Calculated properties

We ran PBE+D3 on LaAgSb2 [P4/nmm] and found that its volume of the unit cell is 204.8 Å³ and its number of atoms in the cell is 8.
We ran PBEsol on TlBiCr2O6 [Pmm2] and found that its volume of the unit cell (Z = 1) is 127.3 Å³.
We ran r2SCAN on La3NiGeS7 [P1] and found that its volume of the unit cell is 549.8 Å³, its number of formula units Z is 2 and its volume per atom is 22.91 Å³.
We ran PBE on honeycomb lithium iridate and found that its volume of the unit cell (24 atoms) is 222.0 Å³.
We ran r2SCAN+rVV10 on K4Cu2(O2)(OH)6·10H2O [P-1] and found that its volume of the unit cell is 498.0 Å³ and its number of formula units Z is 1.
We ran PET-OMat-S (machine-learned potential) on In7AlP6Sb2 [Pm] and found that its volume of the unit cell is 447.3 Å³, its number of atoms in the cell is 16 and its volume per atom is 27.96 Å³.
We ran MACE-MPA-0 (machine-learned potential) on CdMnTe2 [P3m1] (remark: not the ground state) and found that its volume of the unit cell is 140.2 Å³, its number of formula units Z is 1 and its volume per atom is 35.04 Å³.
When GeSiO4 [Cc] is calculated with MACE-MPA-0 (machine-learned potential), the volume of the unit cell is 918.2 Å³, the number of formula units Z is 8 and the volume per atom is 19.13 Å³.
When CsAg2YCl6 [R-3] is calculated with LDA, the volume of the unit cell (hexagonal axes, 30 atoms) is 897.5 Å³.
We ran HSE06 on K4Na2PBi [P-6m2] and found that its volume of the unit cell (Z = 1) is 281.0 Å³.
When BaSrTi2O6 [I4mm] is calculated with PBEsol, the volume of the unit cell is 246.5 Å³ and the number of atoms in the cell is 20.
We ran r2SCAN+rVV10 on TlMgSbS3 [P21/m] and found that its volume of the unit cell is 318.2 Å³ and its number of formula units Z is 2.